DFT results

Formula; Symmetry; System; Theory; Result
trigonal lead bismuth sulfide Pb2Bi2S5; #164; 2D sheet, 2 layers; r²SCAN+rVV10; "mean nearest-neighbor separation 2.852 angstrom; thickness t measured between outermost atomic centres 29.77 angstrom; avg. interlayer spacing 16.24 angstrom"
monoclinic Al10AsIn2P7Sb4; #8; on the lattice of Ga2Al10AsP7Sb4; r²SCAN; "mean nearest-neighbor separation 2.433 angstrom; mean distance between the indium site and the 4 closest atoms 2.510 angstrom"
tetragonal Pt4PdCu4 intermetallic; #139; (110)-oriented surface, 11.3 Å film; r²SCAN; "mean nearest-neighbor separation 2.608 angstrom; film thickness measured between the outermost atomic centers 9.527 angstrom; shortest interatomic distance d_min 2.546 angstrom"
rhombohedral strontium platinum oxide SrPtO3; #148; (11-20)-oriented surface, 11.1 Å film; r²SCAN; "mean nearest-neighbor separation 2.070 angstrom; film thickness measured between the outermost atomic centers 10.36 angstrom; shortest interatomic distance d_min 1.882 angstrom"
AlGaO3; C2/c; +1.6% biaxial strain in the (001) plane, other dimensions held; r²SCAN; "mean nearest-neighbor separation 1.862 angstrom; smallest first-neighbour distance of gallium 1.832 angstrom; first-shell Ga bond distance (max.) 1.907 angstrom"
monoclinic NiAl2 intermetallic; #12; (100)-oriented surface, 6.4 Å film; r²SCAN; "mean nearest-neighbor separation 2.534 angstrom; film thickness measured between the outermost atomic centers 4.720 angstrom; shortest interatomic distance d_min 2.467 angstrom"
Fe7GaAl4; P-3m1; (10-10) surface, 3.5 Å film; PBEsol; "mean nearest-neighbor separation 2.389 angstrom; film thickness measured between the outermost atomic centers 2.776 angstrom; shortest interatomic distance d_min 2.378 angstrom"
trigonal mercury zinc telluride HgZn2Te3; #156; +1.2% shear strain between [1-100] and [11-20]; HSE06; "mean nearest-neighbor separation 2.688 angstrom; smallest first-neighbour distance of tellurium 2.655 angstrom; first-shell Te bond distance (max.) 2.811 angstrom"
hexagonal Pd2Bi intermetallic; #189; (10-10)-oriented surface, 20.0 Å film; r²SCAN; "mean nearest-neighbor separation 2.747 angstrom; film thickness measured between the outermost atomic centers 18.10 angstrom; shortest interatomic distance d_min 2.668 angstrom"
trigonal Pt3CuAl6 intermetallic; #156; (11-20)-oriented surface, 8.4 Å film; r²SCAN; "mean nearest-neighbor separation 2.490 angstrom; film thickness measured between the outermost atomic centers 6.408 angstrom; shortest interatomic distance d_min 2.437 angstrom"
BiSO3F; P21/m; (010) surface, 3.5 Å film; PBEsol; "mean nearest-neighbor separation 1.772 angstrom; film thickness measured between the outermost atomic centers 2.404 angstrom; shortest interatomic distance d_min 1.491 angstrom"
triclinic C10H12N2O8Se2; #2; on the lattice of C10H12N2O8S2; HSE06+D3; "mean nearest-neighbor separation 1.221 angstrom; mean distance between the selenium site and the 3 closest atoms 1.612 angstrom"
tetragonal yttrium scandium indium nitride YSc2InN4; #119; -2.4% biaxial strain in the (001) plane, other dimensions held; r²SCAN; "mean nearest-neighbor separation 2.241 angstrom; smallest first-neighbour distance of yttrium 2.278 angstrom; first-shell Y bond distance (max.) 2.402 angstrom"
hexagonal iridium boride IrB3; #187; (11-20)-oriented surface, 5.8 Å film; r²SCAN; "mean nearest-neighbor separation 1.798 angstrom; film thickness measured between the outermost atomic centers 4.452 angstrom; shortest interatomic distance d_min 1.596 angstrom"
tetragonal Ba4BrSbTe2; #139; (100)-oriented surface, 3.4 Å film; HSE06; "mean nearest-neighbor separation 3.358 angstrom; film thickness measured between the outermost atomic centers 0.000 angstrom; shortest interatomic distance d_min 3.267 angstrom"
tetragonal MnFe5Ga4 intermetallic; #123; +2.25% shear strain between [100] and [001]; PBEsol; "mean nearest-neighbor separation 2.443 angstrom; smallest first-neighbour distance of iron 2.395 angstrom"
tetragonal V3Al intermetallic; #123; (110)-oriented surface, 8.6 Å film; r²SCAN; "mean nearest-neighbor separation 2.503 angstrom; film thickness measured between the outermost atomic centers 6.773 angstrom; shortest interatomic distance d_min 2.406 angstrom"
tetragonal TiV2Cu intermetallic; #99; on the lattice of TiNb2Cu; r²SCAN; "mean nearest-neighbor separation 2.712 angstrom; mean distance between the vanadium site and the 14 closest atoms 2.926 angstrom"
NiAs-type niobium monosulfide; #194; (11-20)-oriented surface, 9.8 Å film; r²SCAN; "mean nearest-neighbor separation 2.456 angstrom; film thickness measured between the outermost atomic centers 8.694 angstrom; shortest interatomic distance d_min 2.345 angstrom"
hexagonal calcium palladium indium germanide Ca3Pd2In3Ge; #189; (10-10)-oriented surface, 13.1 Å film; r²SCAN; "mean nearest-neighbor separation 2.861 angstrom; film thickness measured between the outermost atomic centers 11.68 angstrom; shortest interatomic distance d_min 2.713 angstrom"
MgNbFeAl; F-43m; on the lattice of MgNbRuAl; PBEsol; "mean nearest-neighbor separation 2.708 angstrom; mean distance between the iron site and the 8 closest atoms 2.708 angstrom"
rhombohedral CaSSeY; #160; +3.6% shear strain between [0001] and [1-100]; r²SCAN; "mean nearest-neighbor separation 2.780 angstrom; smallest first-neighbour distance of selenium 2.846 angstrom; first-shell Se bond distance (max.) 2.958 angstrom"
rhombohedral Al5AsP3Sb; #160; (11-20)-oriented surface, 6.0 Å film; HSE06; "mean nearest-neighbor separation 2.390 angstrom; film thickness measured between the outermost atomic centers 4.993 angstrom; shortest interatomic distance d_min 2.318 angstrom"
Al2S2IBr; Cm; +3.6% shear strain between [010] and [100]; HSE06+D3; "mean nearest-neighbor separation 2.310 angstrom; smallest first-neighbour distance of sulfur 2.303 angstrom; first-shell S bond distance (max.) 2.310 angstrom"
monoclinic GeLi2PbS3Se; #8; (010)-oriented surface, 9.2 Å film; PBEsol; "mean nearest-neighbor separation 2.361 angstrom; film thickness measured between the outermost atomic centers 8.116 angstrom; shortest interatomic distance d_min 2.210 angstrom"
rhombohedral ordered InP0.25Sb0.75; #160; -2.25% uniaxial strain along [0001], other dimensions held; r²SCAN; "mean nearest-neighbor separation 2.711 angstrom; smallest first-neighbour distance of phosphorus 2.539 angstrom; first-shell P bond distance (max.) 2.691 angstrom"
monoclinic yttrium copper silicide Y3Cu4Si2; #12; (001)-oriented surface, 7.7 Å film; r²SCAN; "mean nearest-neighbor separation 2.491 angstrom; film thickness measured between the outermost atomic centers 5.528 angstrom; shortest interatomic distance d_min 2.280 angstrom"
TiCoGa2 intermetallic; -; slab model of the (001) surface, about 9 Å thick (on the ordered crystal's own axes), with Al for the outermost Ga; PBEsol; "mean nearest-neighbor separation 2.403 angstrom; thickness t measured between outermost atomic centres 8.575 angstrom; minimum distance d_min from a substitution site to any atom in the rest of the slab 2.381 angstrom"
Co; -; (0001) film, about 10 Å thick, with Rh for the outermost Co; PBEsol; "mean nearest-neighbor separation 2.441 angstrom; thickness t measured between outermost atomic centres 8.204 angstrom; minimum distance d_min from a substitution site to any atom in the rest of the slab 2.551 angstrom"
trigonal tungsten silicide W2Si; #164; on the lattice of W2Al; r²SCAN; "mean nearest-neighbor separation 2.714 angstrom; mean distance between the silicon site and the 14 closest atoms 2.902 angstrom"
trigonal Ti5W4 intermetallic; #164; on the lattice of V5W4; r²SCAN; "mean nearest-neighbor separation 2.588 angstrom; mean distance between the titanium site and the 8 closest atoms 2.664 angstrom"
tetragonal WNi2 intermetallic; #139; on the lattice of NbNi2; r²SCAN; "mean nearest-neighbor separation 2.562 angstrom; mean distance between the tungsten site and the 10 closest atoms 2.595 angstrom"